First-principles data

Compound  Space group  Theory  Unit cell volume (24 atoms) [Å³]
monoclinic Zn$_5$MgO$_6$  Cm, No. 8  MACE-MPA-0+D3(BJ) (machine-learned potential)  290.4